DFT results

We ran r2SCAN on Fe3Co4Zn (P4/mmm) and found that its volume of the unit cell is 90.72 Å³ and its number of formula units Z is 1.